SevenNet-0 (machine-learned potential) predicts that monoclinic Pd4La3SrAs4 (space group No. 12) has a cell volume of 552.1 Å³ and a number of atoms in the cell of 24.

r2SCAN predicts that orthorhombic Li2SiO3 (space group No. 36) has a volume of the conventional unit cell of 232.8 Å³ and a number of atoms in the cell of 24.

r2SCAN predicts that Cs2Au4Sn (space group F-43m) has a cell volume (28 atoms) of 972.7 Å³.

r2SCAN+rVV10 gives rhombohedral Sn4AgSe8 (space group No. 166) a unit cell volume (hexagonal axes) of 1012 Å³ and a number of atoms in the cell of 39.

PBEsol predicts that TiW7 (space group P4/mmm) has a unit-cell volume of 124.6 Å³ and a number of formula units Z of 1.

HSEsol predicts that tetragonal Ga3CuSb2Te2 (space group No. 115) has a unit cell volume (Z = 1) of 219.0 Å³ and a volume per atom of 27.37 Å³.

PBEsol gives B2 TiNi (space group No. 221) a unit cell volume of 26.13 Å³ and a number of atoms in the cell of 2.

LDA gives rhombohedral AlGaNSb (space group No. 160) a unit cell volume (hexagonal axes) of 211.7 Å³ and a number of atoms in the cell of 12.

r2SCAN predicts that Rb2HgSnTe4 (space group I-42m) has a volume of the conventional unit cell (Z = 2) of 598.4 Å³ and a volume per atom of 37.40 Å³.

r2SCAN+rVV10 predicts that orthorhombic GaGeF7 (space group No. 52) has a conventional cell volume (Z = 4) of 453.6 Å³ and a volume per atom of 12.60 Å³.

PBE gives tetragonal Ni2Tb5Sb (space group No. 140) a volume of the conventional unit cell of 786.6 Å³, a number of atoms in the cell of 32 and a volume per atom of 24.58 Å³.

PBE gives orthorhombic TaLaO4 (space group No. 36) a unit cell volume (24 atoms) of 337.4 Å³.

PBE predicts that Au4PdIn2Sn (space group Pmm2) has a conventional cell volume (8 atoms) of 165.8 Å³ and a volume per atom of 20.73 Å³.

r2SCAN gives U3Cu3Sn4 (space group I-43d) a unit cell volume of 888.8 Å³ and a number of atoms in the cell of 40.

r2SCAN+rVV10 predicts that cubic HfOS (space group No. 198) has a unit-cell volume of 181.7 Å³ and a number of atoms in the cell of 12.

r2SCANh predicts that triclinic Nb8Ti8ScSb7O48 (space group No. 1) has a volume of the unit cell of 875.5 Å³, a number of atoms in the cell of 72 and a volume per atom of 12.16 Å³.